Calculated properties

Formula	Symmetry	Method	Result
Ga2Al3As3Sb2	I-4m2, tetragonal	PBEsol	unit-cell volume 506.9 Å³; number of formula units Z 2
B6PSb5	P3m1, trigonal	PET-OMat-S (machine-learned potential)	unit-cell volume (Z = 1) 206.9 Å³; volume per atom 17.24 Å³
ScY4N5	I4/m, tetragonal	PET-MAD-S 1.6 (machine-learned potential)	unit-cell volume 282.2 Å³; number of formula units Z 2
Sc2Se2Te	R3m, rhombohedral	r2SCAN+rVV10	unit-cell volume (hexagonal axes) 386.7 Å³; number of atoms in the cell 15